Simulation summary

- BaGaAlTe₄ (P4/nbm), substitutional Mg impurity at the Ga site, in the growth that favours it most: r2SCAN+rVV10 with HSE06 band edges (remark: further charges may be stable) formation energy ΔEf with the Fermi level at the center of the bandgap 0.53 eV
- Mg₂InPN₄ (Pmn2₁), N vacancy defect, site 4b at 0.21 0.82 0.1, in equilibrium with the phases into which the crystal would decompose: r2SCAN with HSE06 band edges formation energy ΔEf with the Fermi level at the center of the bandgap 2.39 eV
- Ag2B2SeS3 (C2), Se on B's site, in the growth that favours it most: r2SCAN with HSE06 band edges formation energy ΔEf with the Fermi level at the center of the bandgap 1.73 eV
- BaSr₂O₃ (Immm), O vacancy defect, site 2d at 0.5 0 0.5, in the growth that favours it most: r2SCAN with HSE06 band edges (remark: further charges may be stable) formation energy ΔEf with the Fermi level at the center of the bandgap -0.55 eV
- AgAuTeSe₃ (P2₁/m), substitutional Sb impurity at the Se site, site 4f at 0.06 0.01 0.29, in the growth that favours it most: r2SCAN+rVV10 with HSE06 band edges formation energy ΔEf with the Fermi level at the center of the bandgap 0.95 eV
- C₁₅H₁₀CdO₆ (P2/c), substitutional Cl impurity at the O site, site 2e at 0 0.51 0.25, in equilibrium with the phases into which the crystal would decompose: r2SCAN+rVV10 with HSE06 band edges (remark: further charges may be stable) formation energy ΔEf with the Fermi level at the center of the bandgap 1.57 eV
- hawleyite (cadmium(II) sulfide), substitutional O impurity at the S site, in the growth that favours it most: r2SCAN with HSE06 band edges formation energy ΔEf with the Fermi level at the center of the bandgap 0.50 eV
- BaMg5Bi4 (P-3m1), interstitial H, in the growth that favours it most: r2SCAN+rVV10 with HSE06 band edges formation energy ΔEf with the Fermi level at the center of the bandgap 1.65 eV